MgGeO3 (Pbca), Mg vacancy, site 8c at 0.16 0.12 0.51 | hybrid DFT (HSE06) | transition level ε(2+/0) measured from the VBM 0.99 eV | transition level ε(2+/0) measured down from the CBM 4.00 eV | transition level ε(0/-) measured from the VBM 1.37 eV | transition level ε(0/-) measured down from the CBM 3.63 eV | transition level ε(-/2-) measured from the VBM 1.78 eV | transition level ε(-/2-) measured down from the CBM 3.21 eV
NbCoLaBaO6 (P1) | r2SCAN+U | energy above hull (E_hull) 26 meV per atom | mass per unit volume 6.58 g/cc
Ca3Zn3Ga (C2/m) | DFT (r2SCAN) | orbital-resolved DOS at EF for Ca 3d (eV⁻¹ per Ca atom) 0.61 | orbital-resolved DOS at EF for Zn 3d (eV⁻¹ per Zn atom) 0.008 | orbital-resolved DOS at EF for Ga 4s (eV⁻¹ per Ga atom) 0.023 | orbital-resolved DOS at EF for Ga 4p (eV⁻¹ per Ga atom) 0.59
GaInB3Sb5 (Cm) | MACE-MPA-0 (machine-learned potential) | softest optical mode frequency at q = 0 (negative if unstable) 46.79 1/cm
gold aluminum telluride (AuAlTe2) (Ibam) | r2SCAN+rVV10 | B/G ratio 1.57 | longitudinal elastic wave velocity (vl) 2.53 km/s | transverse sound velocity 1.49 km/s | average speed of sound 1.65 km/s | Debye temp. 159 K | minimum lattice thermal conductivity κ_min 0.32 W m-1 K-1
HfMnPtRh intermetallic (F-43m) | PET-OMat-S (machine-learned potential) | E_f -0.7 eV atom⁻¹
Fm-3m Rb2Se(111) on P4/nmm LaSF(001) | r2SCAN+rVV10 | work of interfacial separation 0.21 J/m² | shortest interatomic distance across the interface 3.37 angstrom | dipole potential step across the interface -1.42 eV
magnesium cadmium sulfide (MgCd4S5) (I-4), H_{i}, optimal growth conditions for forming the defect | r2SCAN+rVV10 with HSE06 band edges | E_f(q = +1, EF = E_VBM) 0.04 eV | E_f(q = -1, EF = E_VBM) 4.18 eV
SrMg9In3 intermetallic (C2/m) | DFT (r2SCAN) | optical reflectivity R at 450 nm 79 % | optical reflectivity R at 550 nm 79 % | optical reflectivity R at 633 nm 78 % | optical reflectivity R at 650 nm 78 %
cubic YOF (110) (F-43m) | DFT (r2SCAN) | surface formation energy 1.0 J/m²
LaAcO4 (Cm) | hybrid DFT (HSE06) | theoretical minimum direct energy gap 5.46 eV | theoretical Eg (with SOC) 5.18 eV | theoretical minimum vertical band gap in the presence of SOC 5.37 eV
Ti3MnC2As2 (P3m1) | DFT (r2SCAN) | L* 74 | CIELAB a* 2 | CIELAB b* (+ yellow, − blue) 3 | C* (CIELAB color) 3
calcium lanthanum palladium silicide (CaLaPdSi2) (C2/m) | DFT (r2SCAN) (remark: metallic, and in good metals electrons carry most of the heat) | B/G ratio 1.95 | longitudinal elastic wave velocity (vl) 5.06 km/s | transverse sound velocity 2.79 km/s | average speed of sound 3.11 km/s | Debye temp. 325 K | minimum lattice thermal conductivity κ_min 0.73 W m-1 K-1
Na6ZnSn2 (C2/m), (010) surface, ending in Na6ZnSn2 over Na6ZnSn2 | DFT (r2SCAN) | mean in-plane tensile surface stress -0.2 N/m
Ni8FeCo intermetallic (Cmmm), using the Rh8FeCo cell parameters | DFT-PBEsol | magnetization M 1.0 μB per atom
Sn6P2TeSe3 (C2/m) | r2SCAN+rVV10 | ε2^inter(3 eV) 19 | ε2^inter(5 eV) 4.2
NpAsS (P21/m) | DFT (r2SCAN) | plasma frequency 1.97 eV | rms Fermi velocity ⟨v_F²⟩^(1/2) 5.41 ×10⁵ m/s | ρ0 × λ 85.9 ×10⁻¹⁶ Ω m² | ωp,min 0.51 eV | plasma frequency along the direction where it is highest 2.97 eV | product of resistivity and electron mean free path along the most favourable axis 42.5 ×10⁻¹⁶ Ω m²
WMnSrRaO6 (F-43m) | r2SCAN+U | energy separation to the next valence band of the same spin 0.00 eV
Ti4Ru3Ag (Pmmm), on the lattice of Ti4Ru3Cu | DFT-PBEsol | density of electronic states g(E) within roughly 0.2 eV on either side of the Fermi level 0.667 states/eV per atom
stannite Cu2CdGeTe4(110)/rhombohedral Bi2Se3(0001) junction | r2SCAN+rVV10 | work of interfacial separation 0.27 J/m² | shortest interatomic distance across the interface 2.37 angstrom
Sc2PtSi (Amm2) | DFT (r2SCAN) | EFG Vzz (Si) 2.00 ×10²¹ V/m² | EFG asymmetry parameter η at the Si site 0.35
ZrV2 intermetallic (I4/mmm) | hybrid DFT (HSE06) | density of electronic states g(E) within roughly 0.2 eV on either side of the Fermi level 0.800 states/eV per atom | mean Fermi velocity ⟨vF⟩ 3.156 10⁵ m/s
Lu3O4Br (P4/mmm) | r2SCAN+D3(BJ)-ATM | softest optical mode frequency at q = 0 (negative if unstable) -46.07 1/cm | orientationally averaged electronic relative permittivity εr,∞ 4.187 | n∞ (orientational average) 2.046 | double refraction (ne − no) -0.174
indium gallium oxide (InGa3O6) (P-1), O 1s, reference: IrO2, in space group 136 | DFT (r2SCAN) | binding energy below the valence band edge 528.45 eV | core-level ΔEb -1.55 eV | initial-state shift -3.31 eV | final-state contribution to the core-level shift 1.76 eV